Simulation summary

1. Ti21Mo7N30 (P-31m): r²SCAN (remark: the magnetic order is undecided) magnetic moment per formula unit 1.18 μB
2. CuMg2IrO6 (P1): r²SCAN magnetic moment per formula unit 0.00 μB
3. BiZn2O2(AsO4) (Pnma): r2SCAN+rVV10 magnetic moment per formula unit 0.00 μB
4. Ta3Te (C2/m): r²SCAN magnetic moment per formula unit 0.00 μB
5. TaMoTe4 (Pmn21): r2SCAN+D4 magnetic moment per formula unit 0.00 μB
6. Sr4MoWCr2O12 (I4/mmm): SCAN (remark: not the ground state; doubtful) magnetic moment per formula unit 4.49 μB
7. LiZnPS4 (I-4): r²SCAN magnetic moment per formula unit 0.00 μB
8. W2VS4Te2 (P3m1): HSE06+D3(BJ) (remark: another spin order may be lower) magnetic moment per formula unit 1.00 μB
9. BiIrSe (P213): r²SCAN magnetic moment per formula unit 0.00 μB
10. RuPd2O6 (P-31m): r2SCAN+rVV10 (remark: another spin order may be lower) magnetic moment per formula unit 2.00 μB
11. La2TiGaO6 (P4/mmm): GGA-PBEsol (remark: another spin order may be lower) magnetic moment per formula unit 0.57 μB
12. Mo6FeSe8 (R-3): optB88-vdW (remark: another spin order may be lower) magnetic moment per formula unit 3.38 μB
13. Ba2La2MnO6 (I4/mmm): GGA-PBE (remark: another spin order may be lower) magnetic moment per formula unit 4.01 μB
14. Zr4O5N2 (C2/m): GGA-PBEsol magnetic moment per formula unit 0.00 μB
15. Ti3ReAu2 (P4/mmm): HISS (remark: another spin order may be lower) magnetic moment per formula unit 0.92 μB
16. TaO2F (P4/mmm): r2SCAN+rVV10 magnetic moment per formula unit 0.00 μB
17. NbSiSb (P4/nmm): vdW-DF-cx magnetic moment per formula unit 0.00 μB
18. AgCuIrO4 (Imma): r2SCAN+U magnetic moment per formula unit 0.98 μB
19. CaUAs2 (R-3m): r²SCAN magnetic moment per formula unit 0.00 μB
20. TaPd2Ni (P4/mmm): r²SCAN (remark: another spin order may be lower) magnetic moment per formula unit 0.82 μB
21. EuCo2Si2 (I4/mmm): GGA-PBE magnetic moment per formula unit 6.82 μB
22. SrAlSbTe4 (P21): r²SCAN magnetic moment per formula unit 0.00 μB
23. C14 Laves phase TaFe2: PBE+D3 magnetic moment per formula unit 0.44 μB
24. La2V2O7 (I41/a): r²SCAN (remark: another spin order may be lower) magnetic moment per formula unit 2.00 μB